First-principles data

Compound & Space group & Theory & Result \\
\hline
Sb3AlAs4 & Pmm2 & PBE & volume of the conventional unit cell (Z = 1) 203.2 Å³; volume per atom 25.40 Å³ \\
CaPdSi2 & Immm & r2SCAN & unit cell volume 585.9 Å³; number of atoms in the cell 32 \\